When a Te interstitial in Sn2TeSe6 (space group #12) (optimal growth conditions for forming the defect) is calculated with r²SCAN+rVV10 with HSE06 band edges (remark: further charges may be stable), the defect formation energy with E_F halfway between the VBM and CBM is 0.95 eV.
We ran r²SCAN+rVV10 with HSE06 band edges on a Cd-on-Ag antisite in AgCdInS3 (space group #8) (optimal growth conditions for forming the defect) and found that its defect formation energy with E_F halfway between the VBM and CBM is 0.15 eV.
We ran r²SCAN with HSE06 band edges on Ca-site Tm in double perovskite Sr2CaMoO6 (optimal growth conditions for forming the defect) (remark: further charges may be stable; Its formation energy is below zero at every Fermi level, so either the crystal takes up this defect in bulk, or a competing phase that would limit it isn't listed) and found that its defect formation energy with E_F halfway between the VBM and CBM is -1.62 eV.
When a vacant H site in Ba2NH (space group #166) (optimal growth conditions for forming the defect) is calculated with r²SCAN with HSE06 band edges, the defect formation energy with E_F halfway between the VBM and CBM is -0.20 eV.
We ran r²SCAN with HSE06 band edges on a Mg-on-Zn antisite in Mg2ZnO3 (space group #36) (optimal growth conditions for forming the defect) and found that its defect formation energy with E_F halfway between the VBM and CBM is 0.16 eV.
We ran r²SCAN with HSE06 band edges on Ge on B's site in wurtzite BP (space group P63mc) (in the growth that favours it most) and found that its defect formation energy with E_F halfway between the VBM and CBM is 2.14 eV.
When a vacant S site in B1 SrS (optimal growth conditions for forming the defect) is calculated with r²SCAN+rVV10 with HSE06 band edges (remark: further charges may be stable), the defect formation energy with E_F halfway between the VBM and CBM is -0.72 eV.
We ran r²SCAN with HSE06 band edges on Mg on Al's site in PKU-5 (Al4B6O15) (site 3a at 0 0 0, in the growth that favours it most) (remark: further charges may be stable) and found that its defect formation energy with E_F halfway between the VBM and CBM is -0.09 eV.